Simulation summary

copper indium chloride (CuInCl4) (space group C2/m) | rev-vdW-DF2 | volume of the conventional unit cell 275.5 Å³ | number of formula units Z 2 | volume per atom 22.96 Å³
intermetallic ZrTi5 (space group P-62m) | EAM (force field) | volume of the conventional unit cell (6 atoms) 111.5 Å³
scandium bismuth sulfide (ScBiS2) (space group P1) | PET-MAD-S 1.6 (machine-learned potential) (remark: doubtful) | volume of the conventional unit cell (Z = 2) 206.1 Å³
lanthanum hafnium nitride (La2HfN) (space group Immm) | HSE06 | volume of the conventional unit cell (Z = 2) 209.6 Å³
Ca2PdAu3Al4 (space group P-4m2) | r2SCAN | volume of the conventional unit cell (10 atoms) 197.6 Å³
intermetallic NbMnRu2 (space group P4/mmm) | PBEsol | volume of the conventional unit cell (Z = 1) 56.93 Å³ | volume per atom 14.23 Å³
Al3BN3P (space group P3m1) | HISS | volume of the conventional unit cell 85.95 Å³ | number of atoms in the cell 8
Sn2Bi2Te2S3 (space group Cm) | HISS | volume of the conventional unit cell 566.4 Å³ | number of formula units Z 2